Calculated properties

crystal & symmetry & method & result \\
\hline
Cs2Li2GeO4 & P-1 & r2SCAN & elastic constant C$_{24}$ -2.5 GPa; elastic constant C$_{25}$ -1.1 GPa; elastic constant C$_{26}$ -1.8 GPa; elastic constant C$_{34}$ 3.4 GPa; elastic constant C$_{35}$ 6.2 GPa; elastic constant C$_{36}$ -3.9 GPa \\
Cu$_4$IrSc$_5$ & P4/mmm & r2SCAN & elastic constant C$_{11}$ 162 GPa; elastic constant C$_{12}$ 85.2 GPa; elastic constant C$_{13}$ 78.9 GPa; elastic constant C$_{33}$ 161 GPa; elastic constant C$_{44}$ 56.0 GPa; elastic constant C$_{66}$ 54.6 GPa \\
Ni$_6$WTa & Pmm2 & r2SCAN & elastic constant C$_{44}$ 101 GPa; elastic constant C$_{55}$ 79.3 GPa; elastic constant C$_{66}$ 66.1 GPa \\
Zn$_{11}$PdHf & C2/m & r2SCAN & elastic constant C$_{44}$ 80.2 GPa; elastic constant C$_{55}$ 62.3 GPa; elastic constant C$_{66}$ 56.7 GPa; elastic constant C$_{15}$ 1.5 GPa; elastic constant C$_{25}$ 0.7 GPa; elastic constant C$_{35}$ 4.1 GPa \\
ordered La$_3$BiTe$_{0.5}$Se$_{1.5}$ & C2/m & r2SCAN+rVV10 & elastic constant C$_{46}$ -11.4 GPa \\
Ir$_4$Sr$_3$Ge$_4$ & I-43m & r2SCAN & elastic constant C$_{11}$ 196 GPa; elastic constant C$_{12}$ 84.5 GPa; elastic constant C$_{44}$ 45.4 GPa \\
RhY$_2$Se & Cmcm & r2SCAN & elastic constant C$_{11}$ 126 GPa; elastic constant C$_{12}$ 47.0 GPa; elastic constant C$_{13}$ 80.8 GPa; elastic constant C$_{22}$ 149 GPa; elastic constant C$_{23}$ 61.7 GPa; elastic constant C$_{33}$ 119 GPa \\
CsCl-type CoZr & - & r2SCAN & elastic constant C$_{11}$ 228 GPa; elastic constant C$_{12}$ 85.4 GPa; elastic constant C$_{44}$ 65.1 GPa \\
AgRhMg$_2$ & P4/mmm & r2SCAN & elastic constant C$_{11}$ 175 GPa; elastic constant C$_{12}$ 41.8 GPa; elastic constant C$_{13}$ 77.4 GPa; elastic constant C$_{33}$ 144 GPa; elastic constant C$_{44}$ 66.4 GPa; elastic constant C$_{66}$ 2.7 GPa \\
Ga$_{12}$AuSc$_4$ & Im-3m & r2SCAN & elastic constant C$_{11}$ 150 GPa; elastic constant C$_{12}$ 60.9 GPa; elastic constant C$_{44}$ 45.1 GPa \\
In$_2$ZnAg$_2$S$_5$ & Cm & r2SCAN & elastic constant C$_{44}$ 24.0 GPa; elastic constant C$_{55}$ 21.9 GPa; elastic constant C$_{66}$ 10.6 GPa; elastic constant C$_{15}$ -1.7 GPa; elastic constant C$_{25}$ -3.3 GPa; elastic constant C$_{35}$ 6.9 GPa \\
Zn$_{11}$CoMg & C2/m & r2SCAN & elastic constant C$_{46}$ -7.2 GPa \\
WLa$_2$O$_6$ & C2/c & r2SCAN & elastic constant C$_{11}$ 164 GPa; elastic constant C$_{12}$ 63.3 GPa; elastic constant C$_{13}$ 79.2 GPa; elastic constant C$_{22}$ 173 GPa; elastic constant C$_{23}$ 75.4 GPa; elastic constant C$_{33}$ 200 GPa \\
La4PtPS2 & P2/m & r2SCAN+rVV10 & elastic constant C$_{44}$ 43.5 GPa; elastic constant C$_{55}$ 26.9 GPa; elastic constant C$_{66}$ 36.3 GPa; elastic constant C$_{15}$ 0.5 GPa; elastic constant C$_{25}$ 2.7 GPa; elastic constant C$_{35}$ 2.2 GPa \\
V$_3$ZnO$_7$ & P-1 & r2SCAN+U & elastic constant C$_{24}$ -17.6 GPa; elastic constant C$_{25}$ 5.1 GPa; elastic constant C$_{26}$ -58.8 GPa; elastic constant C$_{34}$ -21.3 GPa; elastic constant C$_{35}$ -42.1 GPa; elastic constant C$_{36}$ -1.8 GPa \\
BaRh2Al5 & Immm & r2SCAN & elastic constant C$_{44}$ 37.7 GPa; elastic constant C$_{55}$ 36.2 GPa; elastic constant C$_{66}$ 61.6 GPa \\
PdSrSb & P-6m2 & r2SCAN+rVV10 & elastic constant C$_{11}$ 126 GPa; elastic constant C$_{12}$ 77.7 GPa; elastic constant C$_{13}$ 38.4 GPa; elastic constant C$_{33}$ 57.5 GPa; elastic constant C$_{44}$ 27.0 GPa \\
Ba$_3$Pb$_2$B$_3$O$_9$Cl & C222$_1$ & r2SCAN & elastic constant C$_{44}$ 28.4 GPa; elastic constant C$_{55}$ 31.7 GPa; elastic constant C$_{66}$ 23.5 GPa \\
Nb$_2$Ca$_2$O$_7$ & P-1 & r2SCAN & elastic constant C$_{24}$ -6.4 GPa; elastic constant C$_{25}$ -7.1 GPa; elastic constant C$_{26}$ 7.6 GPa; elastic constant C$_{34}$ 10.0 GPa; elastic constant C$_{35}$ -4.4 GPa; elastic constant C$_{36}$ -0.7 GPa \\
In$_3$Rh$_4$Zr & I4/mmm & r2SCAN & elastic constant C$_{11}$ 255 GPa; elastic constant C$_{12}$ 118 GPa; elastic constant C$_{13}$ 151 GPa; elastic constant C$_{33}$ 223 GPa; elastic constant C$_{44}$ 88.4 GPa; elastic constant C$_{66}$ 96.6 GPa \\
Y$_4$Na$_5$Si$_4$O$_{16}$F & I-4 & r2SCAN & elastic constant C$_{11}$ 183 GPa; elastic constant C$_{12}$ 84.5 GPa; elastic constant C$_{13}$ 73.9 GPa; elastic constant C$_{33}$ 218 GPa; elastic constant C$_{44}$ 54.9 GPa; elastic constant C$_{66}$ 49.6 GPa \\
ScPdGa5 & P4/mmm & r2SCAN & elastic constant C$_{11}$ 162 GPa; elastic constant C$_{12}$ 37.3 GPa; elastic constant C$_{13}$ 69.5 GPa; elastic constant C$_{33}$ 164 GPa; elastic constant C$_{44}$ 36.7 GPa; elastic constant C$_{66}$ 25.9 GPa \\
Y5Si4 & P21/c & r2SCAN & elastic constant C$_{46}$ 3.5 GPa \\
RuLa$_3$Ca$_2$ & Immm & r2SCAN & elastic constant C$_{44}$ 11.6 GPa; elastic constant C$_{55}$ 6.6 GPa; elastic constant C$_{66}$ 16.3 GPa \\